DFT results

* rhombohedral Bi2Te3 (R-3m): r2SCAN+D4 interlayer sliding barrier 2.35 meV/Å², energy barrier for interlayer sliding at the more resistant gap if two exist 2.35 meV/Å²